DFT results

- La6As3PS2 in C2/m: r²SCAN+rVV10 interband ε2 (3 eV) 6.2, interband ε2 (5 eV) 7.6
- RbLaMo2O8 in P4/nnc, No. 126: r2SCAN electronic permittivity 3.46, ionic permittivity 6.47, refractive index 1.86, birefringence 0.010, reflectance below the gap 0.091, electronic polarisability 21.2 Å³ per formula unit
- polar orthorhombic ZrO2, substitutional chromium impurity at the zirconium site (CrZr), at the defect's most favorable μ limit: r²SCAN with HSE06 band edges formation energy with Fermi level at valence band top (charge +2) -1.08 eV, formation energy with Fermi level at valence band top (charge +1) -0.12 eV, formation energy with Fermi level at valence band top (charge 0) 1.40 eV, formation energy with Fermi level at valence band top (charge -1) 3.48 eV, formation energy with Fermi level at valence band top (charge -2) 7.92 eV
- Y3CS2 in Immm, No. 71: r2SCAN unscreened plasma energy of free electrons 4.29 eV, least unscreened plasma energy over polarisations 4.02 eV, lowest plasmon 1.50 eV, width of clear window above plasmon 0.08 eV, sunlight absorbed by an opaque piece 58 %, daylight through a 10 nm film 61 %
- La3Ni3Al in Cmcm, No. 63: r2SCAN volume 21.5 Å³ per atom
- SrCo4In2Ge4 in I-42m, No. 121: r2SCAN mean electron effective mass 2.00 electron masses
- Ta6O in C2/m, No. 12: r2SCAN absorption of a small sphere in water (400 to 700 nm) 13 μm²/μm³, absorption of a small sphere in water (700 to 1350 nm) 4.2 μm²/μm³
- C12H9Cl3N2Sn in P-1, No. 2: r²SCAN+rVV10 volume 12.6 Å³ per atom
- LiYbAs in Pnma, No. 62, (1 0 0)-oriented surface, Yb-terminated, with Li beneath: r2SCAN surface energy 0.91 J/m²
- SrVH2O in I4/mcm, No. 140: r2SCAN volume 11.3 Å³ per atom
- Pa2TeCl8 in C2/m: r²SCAN+rVV10 energy above hull 162 meV/atom, cohesive energy 4.36 eV/atom, density 3.82 g/cm³, formation energy with spin-orbit coupling -1.939 eV/atom
- TiSi3C4 in P-4m2, No. 115: HSE06 volume 10.9 Å³ per atom
- Co2TeO3 in C2/c, No. 15: HSE06 calculated least direct gap 1.33 eV, calculated band gap with spin-orbit coupling 1.18 eV
- Sr2CuInO3S in P4/nmm, No. 129, ε_biax = +0.8% in the (001) plane: SevenNet-0 (machine-learned potential) energy relative to the unstrained cell 0.964 meV/atom, mean in-plane stress, positive in tension 1.143 GPa
- FrLiMnS2 in I-4m2: r²SCAN+rVV10 net magnetic moment 0.00 μB per atom
- Y3CoAl3Si2 in P-62m, No. 189: SG4 lowest optical phonon at the zone centre (negative if imaginary) 140.7 cm⁻¹